First-principles data

Task: estimate the DFT-PBEsol result for Al2WO6 (P-31m, no. 162) (at 5 GPa).
Answer: lowest optical phonon at the zone centre (negative if imaginary) 262.4 cm⁻¹, mean lattice thermal conductivity at 300 K 28.01 W/(m K), lattice thermal conductivity across the c axis at 300 K 26.49 W/(m K), lattice thermal conductivity along the c axis at 300 K 31.06 W/(m K) and mean lattice thermal conductivity at 300 K with a single isotope of each element 28.35 W/(m K)

Task: estimate the r²SCAN with HSE06 band edges result for interstitial Li in CrVO4-type InPO4 (Cmcm) (remark: further charges may be stable).
Answer: unpaired electrons (charge +1) 0.00 and unpaired electrons (charge 0) 1

Task: estimate the SevenNet-0 (machine-learned potential) result for H4FeO2Br2 (C2/m, no. 12) (remark: doubtful: it relaxed to a cell whose proportions differ from the given one's by over 8%).
Answer: lowest optical phonon at the zone centre (negative if imaginary) 29.20 cm⁻¹

Task: estimate the DFT (r2SCAN) result for Ti2MnFe3 (P6_3/mmc, no. 194).
Answer: colour CIELAB (L*) 82, colour CIELAB (a*) 1, colour CIELAB (b*) 5 and colour CIELAB (C*) 6

Q: What does PBE0 give for the complex formed by an O vacancy defect and a Ta atom occupying a Zr lattice site in baddeleyite (zirconium(IV) oxide)?
A: The binding energy (positive if they attract) (Ta_Zr(+1) + v_O(+2) → Ta_Zr–v_O(+3)) is -0.32 eV, the binding energy (positive if they attract) (Ta_Zr(+1) + v_O(+1) → Ta_Zr–v_O(+2)) is -0.07 eV, the binding energy (positive if they attract) (Ta_Zr(+1) + v_O(0) → Ta_Zr–v_O(+1)) is 0.34 eV, the binding energy (positive if they attract) (Ta_Zr(0) + v_O(0) → Ta_Zr–v_O(0)) is 0.55 eV and the binding energy (positive if they attract) (Ta_Zr(0) + v_O(-1) → Ta_Zr–v_O(-1)) is 0.65 eV.

Q: What does DFT (r2SCAN) give for Sc4Ru2PdIn (R-3m, no. 166)?
A: The mean Bader charge (Sc) is 1.52 e, the mean Bader charge (Ru) is -1.80 e, the mean Bader charge (Pd) is -1.57 e and the mean Bader charge (In) is -0.89 e.

Q: What does hybrid DFT (HSE06) give for U2HfS6 (C2/m, no. 12)?
A: The calculated band gap is 1.92 eV.

Task: estimate the r²SCAN + SOC result for SrLa12Co6 (Im-3, no. 204).
Answer: magnetic anisotropy constant 0.065 MJ/m³ and magnetic anisotropy energy 0.038 meV per magnetic atom